Calculated properties

Within r²SCAN+rVV10 with HSE06 band edges, Pm-3m PdCu3(110) on I-42m Ag2BaGeS4(110) (remark: this method failed a lab check: a barrier's change between two metals on one substrate) is found to have an electron barrier of 0.62 eV and a hole barrier of 1.00 eV.
a V2C/diamond(110) Schottky junction was studied in r²SCAN with HSE06 band edges (remark: this method failed its lab check), where its electron barrier equals 4.13 eV and its hole barrier equals 1.17 eV.
Pm-3m TmAu(111) on P-3m1 BaMg2Sb2(0001), fit 2 was studied in r²SCAN+rVV10 with HSE06 band edges (remark: this method failed a lab check: a barrier's change between two metals on one substrate; 4f levels left out), where its electron barrier equals 0.644 eV and its hole barrier equals 0.522 eV.
a Eu/Cd2SeTe(001) Schottky junction was studied in r²SCAN with HSE06 band edges (remark: this method failed a lab check: a barrier's change between two contacts on one III–V crystal; this method failed a lab check: a barrier's change between two nitrides or other such compounds on Si or Ge), where its electron barrier equals -0.530 eV and its hole barrier equals 1.63 eV.
ML α-In2Se3 (octahedral In down) contacted by NbSe2 was studied in r²SCAN+rVV10 with HSE06 band edges (remark: this method failed a lab check: a barrier's change between two contacts, against spectra), where its electron barrier equals 0.377 eV and its hole barrier equals 1.161 eV.
C2/m CoGe(001) on Fm-3m CaF2(111) was studied in r²SCAN+rVV10 with HSE06 band edges (remark: this method failed a lab check: a barrier's change between two metals on one substrate), where its electron barrier equals 3.29 eV and its hole barrier equals 6.21 eV.
Within r²SCAN+rVV10 with HSE06 band edges, Pm-3m YPd3(110) on I41/amd CaCrO4(101) (remark: this method failed a lab check: a barrier's change between two metals on one substrate) is found to have an electron barrier of 0.24 eV and a hole barrier of 3.32 eV.
P4/mmm TiAlN2(001) [rock salt (100)] on P213 RuSi(100) was studied in r²SCAN+rVV10 with HSE06 band edges (remark: this method failed a lab check: a barrier's change between two metals on one substrate), where its electron barrier equals 0.418 eV and its hole barrier equals 0.279 eV.
Within r²SCAN with HSE06 band edges, a Ti2Ga/InAlAs2(001) Schottky junction (remark: this method failed its lab check) is found to have an electron barrier of 0.45 eV and a hole barrier of 0.91 eV.
a ZrNi2Ga/4H-SiC(000-1) Schottky junction was studied in r²SCAN with HSE06 band edges (remark: this method failed its lab check), where its electron barrier equals 1.16 eV and its hole barrier equals 1.97 eV.
Au(111) on a BaF2(110) (fluorite type) substrate was studied in r²SCAN+rVV10 with HSE06 band edges, where its electron barrier equals 5.01 eV.
Within r²SCAN+rVV10 with HSE06 band edges, Pmmn Cu3Sn(001) on C2/m Al2O3(100) (remark: this method failed a lab check: a barrier's change between two metals on one substrate) is found to have an electron barrier of 2.77 eV and a hole barrier of 3.87 eV.
Within r²SCAN with HSE06 band edges, a Ta2B/GaN(000-1) Schottky junction (remark: this method failed its lab check) is found to have an electron barrier of 0.53 eV and a hole barrier of 2.63 eV.
Within r²SCAN with HSE06 band edges, a TaN/O-terminated diamond(111) Schottky junction (remark: this method failed its lab check) is found to have an electron barrier of 3.08 eV and a hole barrier of 2.22 eV.
Rh(111) on MgF2(101) (rutile structure) was studied in r²SCAN+rVV10 with HSE06 band edges, where its electron barrier equals 3.85 eV.
P21/c MoO2(10-1) on C2/c Nb2O5(100) was studied in r²SCAN+rVV10 with HSE06 band edges (remark: this method failed a lab check: a barrier's change between two metals on one substrate), where its electron barrier equals 1.07 eV and its hole barrier equals 3.04 eV.
Within r²SCAN+rVV10 with HSE06 band edges, Cmcm ZrSi2(010) on Pbam PbZrO3(001) (remark: this method failed a lab check: a barrier's change between two metals on one substrate) is found to have an electron barrier of 0.43 eV and a hole barrier of 3.10 eV.
a TiCr2/ZnSe(001) Schottky junction was studied in r²SCAN with HSE06 band edges (remark: this method failed its lab check), where its electron barrier equals 0.99 eV and its hole barrier equals 1.30 eV.
a MnSb/diamond(110) Schottky junction was studied in r²SCAN with HSE06 band edges (remark: this method failed its lab check), where its electron barrier equals 4.06 eV and its hole barrier equals 1.23 eV.
V3Sn on GaN(10-10) was studied in r²SCAN with HSE06 band edges (remark: this method failed its lab check), where its electron barrier equals 0.33 eV and its hole barrier equals 2.82 eV.
Within r²SCAN with HSE06 band edges, a VH2/GaN(0001) Schottky junction (remark: this method failed its lab check) is found to have an electron barrier of 0.48 eV and a hole barrier of 2.68 eV.
Within r²SCAN+rVV10 with HSE06 band edges, P42/mnm MoO2(100) on Amm2 BaTiO3(100) (remark: this method failed a lab check: a barrier's change between two metals on one substrate) is found to have an electron barrier of 2.83 eV and a hole barrier of 0.68 eV.
Experimentally, Al on Al2O3 has a Schottky barrier for electrons of 1.92 eV (film, 298 K, evaporated oxide, counterelectrode interface, photoemission). Fm-3m Al(111) on R-3c Al2O3(0001) was studied in r²SCAN+rVV10 with HSE06 band edges (remark: this method failed a lab check: a barrier's change between two metals on one substrate), where its electron barrier equals 4.10 eV and its hole barrier equals 4.10 eV.
Pm-3m NbIr3(111) on P3221 SiO2(10-10) was studied in r²SCAN+rVV10 with HSE06 band edges (remark: this method failed a lab check: a barrier's change between two metals on one substrate), where its electron barrier equals 3.75 eV and its hole barrier equals 4.12 eV.
Pnma SrRuO3(010) on Amm2 BaTiO3(100) was studied in r²SCAN+rVV10 with HSE06 band edges (remark: this method failed a lab check: a barrier's change between two metals on one substrate), where its electron barrier equals 1.17 eV and its hole barrier equals 2.34 eV.
Fm-3m LaBi(100) on P21/c NdPO4(001) was studied in r²SCAN+rVV10 with HSE06 band edges (remark: this method failed a lab check: a barrier's change between two metals on one substrate; 4f levels left out), where its electron barrier equals 2.57 eV and its hole barrier equals 4.95 eV.
Within r²SCAN with HSE06 band edges, a TiAl/ZnSe(110) Schottky junction (remark: this method failed a lab check: a barrier's change between two contacts on one III–V crystal; this method failed a lab check: a barrier's change between two nitrides or other such compounds on Si or Ge) is found to have an electron barrier of 0.67 eV and a hole barrier of 1.62 eV.
P-3m1 Sb2Te(0001) on P31c Si3N4(10-10) was studied in r²SCAN+rVV10 with HSE06 band edges (remark: this method failed a lab check: a barrier's change between two metals on one substrate), where its electron barrier equals 3.67 eV and its hole barrier equals 2.48 eV.
Within r²SCAN with HSE06 band edges, a TaSi2/ZnSe(001) Schottky junction (remark: this method failed a lab check: a barrier's change between two contacts on one III–V crystal; this method failed a lab check: a barrier's change between two nitrides or other such compounds on Si or Ge) is found to have an electron barrier of 1.11 eV and a hole barrier of 1.18 eV.
P-6m2 NbN(10-10) on Fm-3m SrO(100) was studied in r²SCAN+rVV10 with HSE06 band edges (remark: this method failed a lab check: a barrier's change between two metals on one substrate), where its electron barrier equals 3.96 eV and its hole barrier equals 0.813 eV.
Within r²SCAN+rVV10 with HSE06 band edges, Pm-3m SrMg(110) on F-43m InAs(110) (remark: this method failed a lab check: a barrier's change between two metals on one substrate) is found to have an electron barrier of -0.46 eV and a hole barrier of 0.75 eV.
Within r²SCAN+rVV10 with HSE06 band edges, Pmmn Ag3Sn(001) on P42/mnm NiF2(100) (remark: this method failed a lab check: a barrier's change between two metals on one substrate) is found to have an electron barrier of 1.76 eV and a hole barrier of 4.23 eV.